{"formula": "Be₄As₂S", "sg": "P4̄m2, No. 115", "xc": "r2SCAN+rVV10", "calculated density [g/cm3]": 3.54, "E_compound − E_competing phases [meV/atom]": 35, "cohesive energy Ec [eV per atom]": 3.99}